Simulation summary

| compound | space group | functional | result |
|---|---|---|---|
| NaAuSn | Pnma | PBEsol, quasi-harmonic to first order, at constant pressure, with the electrons' part, if any | heat capacity at constant pressure at 300 K by PBEsol 75.6 J/(mol K) |
| KNa₃Ca₄B₄O₁₂ | P1 | a learned potential, harmonic, at constant volume, on a structure that the potential relaxed and DFT didn't | harmonic heat capacity at 298 K by a learned potential 415 J/(mol K) |